{"formula": "SrBi2O6", "sg": "No. 162", "xc": "r²SCAN", "calculated Kane parameter Ep for the transition across the lowest direct bandgap [eV]": 0.32}
{"formula": "TaNbIn", "sg": "I4mm", "case": "Sn substituting for In, 1 in 9", "xc": "r²SCAN", "a-axis lattice constant [angstrom]": 3.501, "cell parameter along the c axis [angstrom]": 9.403, "average bond length at the dopant site (10 nearest neighbors) [angstrom]": 2.986, "volumetric strain based on volume per atom [%]": -0.135}
{"formula": "NiPtTe3", "sg": "No. 166", "xc": "r²SCAN+rVV10", "per-atom electron population of the occupied Ni(3d) states": 8.9, "band center ε_3d − EF of occupied Ni states [eV]": -1.98, "per-atom electron population of the occupied Pt(5d) states": 8.7, "band center ε_5d − EF of occupied Pt states [eV]": -4.46, "per-atom electron population of the occupied Te(5s) states": 1.9, "band center ε_5s − EF of occupied Te states [eV]": -12.03}
{"formula": "BiTiS2", "sg": "No. 13", "xc": "r²SCAN", "second-order elastic constant C11 [GPa]": 163, "second-order elastic constant C12 [GPa]": 34.6, "second-order elastic constant C13 [GPa]": 45.7, "second-order elastic constant C22 [GPa]": 130, "second-order elastic constant C23 [GPa]": 40.3, "second-order elastic constant C33 [GPa]": 120}
{"formula": "V4O7F5", "sg": "C2", "xc": "r²SCAN+U", "ρλ product along the least favorable axis [×10⁻¹⁶ Ω m²]": 191, "degree of transport spin polarisation [%]": 100}
{"formula": "Rh4Co", "sg": "I4/m", "xc": "PBEsol", "transverse sound velocity vt of the polycrystalline aggregate [km/s]": 3.586, "ΘD (elastic) [K]": 505.2}
{"formula": "Sc4RuPd3", "sg": "No. 123", "xc": "r²SCAN", "volume-normalised absorption cross-section of a small spherical particle in water over 400–700 nm [μm²/μm³]": 24, "volume-normalised absorption cross-section of a small spherical particle in water over 700–1350 nm [μm²/μm³]": 6.5}
{"formula": "ZrTiBSe", "sg": "P-6m2", "xc": "r²SCAN", "cell volume per atom [A^3/atom]": 16.0}